Q: What does r2SCAN+D3(BJ) give for CsBiSeTe in R3m?
A: The formation energy from the elements is -0.8 eV per atom.

Q: What does r2SCAN meta-GGA give for LiTaNb2N4 in Pmma?
A: The formation energy from the elements is -1.4 eV per atom.

Q: What does r2SCAN+U give for MgV3O7 in Pnma?
A: The formation energy from the elements is -2.6 eV per atom.

Q: What does r2SCAN+rVV10 give for Ca2PbF6 in I4/mmm?
A: The formation energy from the elements is -3.7 eV per atom.

Task: estimate the r2SCAN meta-GGA result for TiCu2P2 in P6_3/mmc.
Answer: formation energy from the elements -0.5 eV per atom

Task: estimate the r2SCAN+rVV10 result for YBrF2 in R-3m.
Answer: formation energy from the elements -3.7 eV per atom

Task: estimate the HSE06 hybrid DFT result for Lu3Ni2O6 in I4/mmm (remark: doubtful: it includes the strain energy of another functional's geometry).
Answer: formation energy from the elements -2.6 eV per atom

Task: estimate the r2SCAN meta-GGA result for CrCo6Al5 in Cmmm.
Answer: formation energy from the elements -0.4 eV per atom

Task: estimate the r2SCAN meta-GGA result for LiCeNp2Se4 in P2/m.
Answer: formation energy from the elements -1.9 eV per atom

Task: estimate the r2SCAN meta-GGA result for Np2Pt2In in P4/mbm (remark: not the ground state; doubtful: it includes the strain energy of another functional's geometry).
Answer: formation energy from the elements -0.9 eV per atom

Q: What does DFT (PBEsol) give for Sc5TiW2Zn4 in I4mm?
A: The formation energy from the elements is -0.1 eV per atom.

Q: What does r2SCAN meta-GGA give for Li2U3V2O15 in I4_1/amd?
A: The formation energy from the elements is -2.9 eV per atom.

Q: What does r2SCAN+rVV10 give for Li4HgSb2 in R-3m?
A: The formation energy from the elements is -0.5 eV per atom.

Task: estimate the r2SCAN meta-GGA result for W2CoB2 in Immm.
Answer: formation energy from the elements -0.4 eV per atom

Task: estimate the mBEEF result for CaZrPt2Al in I-4m2.
Answer: formation energy from the elements -1.1 eV per atom

Task: estimate the r2SCAN meta-GGA result for CaMg30AlO32 in P4/mmm.
Answer: formation energy from the elements -2.9 eV per atom

Q: What does HSE06 hybrid DFT give for LuCoGe3 in I4mm?
A: The formation energy from the elements is -0.3 eV per atom.

Task: estimate the r2SCAN meta-GGA result for ScMgPd in P-62m.
Answer: formation energy from the elements -0.6 eV per atom

Q: What does r2SCAN+D4 give for LiCuAl2Te4 in I-4 (remark: doubtful: it includes the strain energy of another functional's geometry)?
A: The formation energy from the elements is -0.6 eV per atom.

Q: What does r2SCAN+rVV10 give for Ba2ZnSe3 in Pnma?
A: The formation energy from the elements is -1.9 eV per atom.

Task: estimate the r2SCAN meta-GGA result for Ba2SrMgSe2S2 in Pm (SL with (m, n) = (1, 1)).
Answer: formation energy from the elements -2.1 eV per atom

Q: What does r2SCAN meta-GGA give for La2Mo2C3 in C2/m?
A: The formation energy from the elements is -0.3 eV per atom.

Q: What does r2SCAN meta-GGA give for Ti2TaSn in Cmcm?
A: The formation energy from the elements is -0.3 eV per atom.

Task: estimate the r2SCAN meta-GGA result for Zr3Sn4Sb2 in C222.
Answer: formation energy from the elements -0.5 eV per atom

Task: estimate the HSEsol result for cubic perovskite CsCaCl3 in Pm-3m.
Answer: formation energy from the elements -2.5 eV per atom

Task: estimate the r2SCAN+rVV10 result for Y6AgTe3Se2 in C2/m.
Answer: formation energy from the elements -1.5 eV per atom

Q: What does r2SCAN+rVV10 give for BaSn2Bi in Cmcm?
A: The formation energy from the elements is -0.5 eV per atom.

Q: What does r2SCAN+rVV10 give for KZnScTe3 in Cmcm?
A: The formation energy from the elements is -1.2 eV per atom.

Task: estimate the r2SCAN meta-GGA result for CaPt3Ga6 in P2_1/m.
Answer: formation energy from the elements -0.7 eV per atom

Task: estimate the SOGGA result for C10F22 in P-1 (remark: doubtful: it includes the strain energy of another functional's geometry).
Answer: formation energy from the elements -1.5 eV per atom

Q: What does r2SCAN meta-GGA give for CsRe(PO4)2 in P-3?
A: The formation energy from the elements is -2.2 eV per atom.

Q: What does DFT (PBEsol) give for AuNiS2 in C2/c?
A: The formation energy from the elements is -0.3 eV per atom.